First-principles data

BaFe2(P2O7)2 (P-1) by r2SCAN+U -> mean Bader charge (Ba) 1.72 e, mean Bader charge (Fe) 2.08 e, mean Bader charge (P) 3.88 e, mean Bader charge (O) -1.53 e
crystalline Al3W/a-ZrO2 by r2SCAN meta-GGA (remark: a learned potential made the glass; this method failed its lab check) -> effective work function 3.655 eV
(111) γ-GeTe surface by r2SCAN+rVV10 -> surface energy 0.4 J/m2
BaSr2MnCl8 (P2/m, No. 10) by r2SCAN+U+rVV10 -> nearest neighbours (Mn–Cl) 2.56 Å, nearest neighbours (Sr–Cl) 2.88 Å, nearest neighbours (Ba–Cl) 3.00 Å
Ir8AgAu (P2/m, No. 10) by HSE06 hybrid DFT -> bulk modulus 306 GPa
zinc-blende GaSb (F-43m), Si on Sb's site next to a vacancy of Sb by HSE06 hybrid DFT (remark: Si_Sb–v_Sb can rearrange into a lower defect) -> transition level above valence band (+2/0) 0.09 eV, transition level below conduction band (+2/0) 0.67 eV
Nb5CN4 (P-6m2, No. 187) by r2SCAN meta-GGA -> lattice constant a 2.973 Å, lattice constant c 14.34 Å, density 8.056 g/cm³, mean distance to the nearest neighbour 2.223 Å
kesterite Ag2ZnSnS4 by r2SCAN meta-GGA -> bulk modulus 62 GPa
MoP2S2 (P63/mmc, No. 194) by r2SCAN+rVV10 -> formation energy -0.6 eV/atom
Nd3Si2O8Cl (Pnma, No. 62) by r2SCAN meta-GGA -> rms displacement along one axis at 298 K (Nd) 0.067 Å, rms displacement along one axis at 298 K (Si) 0.064 Å, rms displacement along one axis at 298 K (O) 0.086 Å, rms displacement along one axis at 298 K (Cl) 0.116 Å
NbTe4Br (C2/c, No. 15) by r2SCAN+rVV10 -> mean Bader basin volume (Nb) 14.5 Å³, mean Bader basin volume (Te) 34.0 Å³, mean Bader basin volume (Br) 33.4 Å³
MnCo (Pm-3m), +4.5% uniaxial strain along [001] by GW (G0W0@PBEsol) -> calculated band gap 0.0 eV
C4H6Cl10Si4 (P-1, No. 2), external pressure of 2 GPa by r2SCAN+D3(BJ) -> calculated band gap 5.6 eV
Cs2MgCl4 (I4/mmm) by HSE06 hybrid DFT -> calculated band gap 6.4 eV
LaYRhGe (Amm2, No. 38) by r2SCAN meta-GGA -> volume 24 Å³/atom
GdZr6TaO16 (I-4m2, No. 119) by r2SCAN meta-GGA (remark: the magnetic order is undecided) -> net magnetic moment 0.3 μB/atom
GaHfTe (P4/nmm) by r2SCAN meta-GGA -> calculated band gap with spin-orbit coupling 0.00 eV
Ba2CuF6 (Cmce, No. 64), 300 K by r2SCAN meta-GGA -> lattice thermal conductivity (a) 0.77 W/(m K), lattice thermal conductivity (b) 1.1 W/(m K), lattice thermal conductivity (c) 1.0 W/(m K)
ZrMnPt2 (Pmmm), +1% biaxial strain in the (001) plane, other dimensions held by r2SCAN meta-GGA (remark: not the ground state) -> net magnetic moment 0.0 μB/atom
BaRuAs (P4/nmm, No. 129), biaxial ε∥ = -1%, (001) plane by r2SCAN meta-GGA -> lowest optical phonon at the zone centre (negative if imaginary) 61.97 cm⁻¹
SrIn2Se2S2 (Cccm, No. 66) by r2SCAN+rVV10 -> vibrational free energy (50 K) 28 meV/atom, vibrational free energy (100 K) 22 meV/atom, vibrational free energy (200 K) 0.0 meV/atom, vibrational free energy (298 K) -34 meV/atom, vibrational free energy (600 K) -180 meV/atom, vibrational free energy (1000 K) -434 meV/atom
YRhCu4 (F-43m, No. 216) by r2SCAN meta-GGA -> states at the Fermi level per eV per atom of its element (Y 4d) 1.06, states at the Fermi level per eV per atom of its element (Rh 4d) 0.77, states at the Fermi level per eV per atom of its element (Cu 3d) 0.13
SnTe2 (I4/mmm, No. 139) by r2SCAN+rVV10 -> permittivity at 633 nm (ε1) -1.3, permittivity at 633 nm (ε2) 32
KCdZn2(BO3)2F (P-31c) by r2SCAN shifted to the HSE06 gap -> refractive index at long wavelengths 1.65, electronic permittivity 2.74, refractive index at 589 nm 1.67, birefringence at long wavelengths 0.069, birefringence at 589 nm 0.074, Abbe number 54